DFT results

PBE+D3(BJ) gives cubic Na4Cl3F (space group Pm-3m, cubic) a unit-cell volume of 158.6 Å³ and a number of formula units Z of 1. SevenNet-0 (machine-learned potential) gives orthorhombic Cd3AuSr4 (space group Pmm2, orthorhombic) a unit-cell volume of 275.5 Å³ and a number of atoms in the cell of 8. MACE-MPA-0 (machine-learned potential) predicts that orthorhombic CrTa2Si6 (space group C222, orthorhombic) has a unit-cell volume of 247.7 Å³ and a number of formula units Z of 2. r²SCAN predicts that tetragonal Zr2Sb (space group I4/mmm, tetragonal) has a unit-cell volume of 272.3 Å³ and a number of formula units Z of 4. PBEsol predicts that rhombohedral NbAg3SeTe3 (space group R3m, rhombohedral) has a unit-cell volume (hexagonal axes, Z = 3) of 613.7 Å³. MACE-MPA-0 (machine-learned potential) gives jacutingaite (HgPt2Se3) a unit-cell volume of 270.9 Å³, a number of atoms in the cell of 12 and a volume per atom of 22.57 Å³. r²SCAN gives cubic WVScO7 (space group P213, cubic) a unit-cell volume of 726.0 Å³ and a number of atoms in the cell of 40. HSE06 gives cubic MoAu2O4 (space group Fd-3m, cubic) a unit-cell volume of 849.0 Å³, a number of formula units Z of 8 and a volume per atom of 15.16 Å³. HSE06 gives Mg4GeO6 (space group R-3m) a unit-cell volume (hexagonal axes, Z = 6) of 683.8 Å³ and a volume per atom of 10.36 Å³. PBE gives cubic germanium nitride (space group I-43d, cubic) a unit-cell volume of 325.4 Å³, a number of atoms in the cell of 28 and a volume per atom of 11.62 Å³. r²SCAN gives Nb6NiAl (space group Pm-3) a unit-cell volume of 134.4 Å³ and a number of atoms in the cell of 8. PET-MAD-S 1.6 (machine-learned potential) gives BaPdAgBi2 (space group P4/nmm) a unit-cell volume of 276.5 Å³, a number of formula units Z of 2 and a volume per atom of 27.65 Å³. r²SCAN+rVV10 predicts that rhombohedral BiPbSe3 (space group R3m, rhombohedral) has a unit-cell volume (hexagonal axes) of 423.8 Å³ and a number of formula units Z of 3. LDA predicts that Pt (space group Fm-3m) has a unit-cell volume (4 atoms) of 58.84 Å³ and a volume per atom of 14.71 Å³. SevenNet-l3i5 (machine-learned potential) gives Y4PdGa3 (space group Imm2) a unit-cell volume of 382.1 Å³ and a number of atoms in the cell of 16. r²SCAN gives powellite (calcium molybdate) a unit-cell volume of 312.4 Å³, a number of atoms in the cell of 24 and a volume per atom of 13.02 Å³. OFR2 gives Be2Cd2SeS3 (space group Pm) a unit-cell volume of 157.8 Å³ and a number of atoms in the cell of 8. r²SCAN+rVV10 predicts that triclinic CrNiFr2S4 (space group P-1, triclinic) has a unit-cell volume of 946.6 Å³ and a number of formula units Z of 4. PBEsol gives Li4CuAsF3 (space group P6/mmm) a unit-cell volume of 113.7 Å³, a number of formula units Z of 1 and a volume per atom of 12.63 Å³. mBEEF gives monoclinic Cd2K2SSe2 (space group C2/m, monoclinic) a unit-cell volume (Z = 2) of 428.0 Å³ and a volume per atom of 30.57 Å³. r²SCAN predicts that BaMgAg2Au (space group Imm2) has a unit-cell volume of 248.9 Å³ and a number of formula units Z of 2. PBEsol gives tetragonal TiHf2N2O (space group I4/mmm, tetragonal) a unit-cell volume of 129.4 Å³, a number of atoms in the cell of 12 and a volume per atom of 10.78 Å³. r²SCAN+rVV10 predicts that paraelectric antimony sulfoiodide (space group Pnma, orthorhombic) has a unit-cell volume (12 atoms) of 360.8 Å³. r²SCAN gives Zr4Ag4Al3Ga (space group Imm2) a unit-cell volume of 444.7 Å³ and a number of atoms in the cell of 24. PBEsol predicts that monoclinic ZnAg2GeSe3Te (space group Cm, monoclinic) has a unit-cell volume of 408.0 Å³ and a number of formula units Z of 2. r²SCAN predicts that NbS (space group P-6m2) has a unit-cell volume of 31.19 Å³ and a number of formula units Z of 1. r²SCAN gives monoclinic ScY4S7 (space group Cm, monoclinic) a unit-cell volume (Z = 2) of 529.7 Å³. r²SCAN gives M-fergusonite praseodymium niobate a unit-cell volume (24 atoms) of 327.8 Å³. PBE0 predicts that Heusler Mn2VAl (space group Fm-3m) has a unit-cell volume (16 atoms) of 241.6 Å³. PBEsol gives cubic iridium diselenide (space group Pa-3, cubic) a unit-cell volume (Z = 4) of 216.9 Å³ and a volume per atom of 18.07 Å³. PBEsol predicts that Al3P2As (space group Cm) has a unit-cell volume of 509.9 Å³ and a number of formula units Z of 4. LDA predicts that SrPd2Al (space group Pmmn) has a unit-cell volume of 166.0 Å³, a number of formula units Z of 2 and a volume per atom of 20.75 Å³.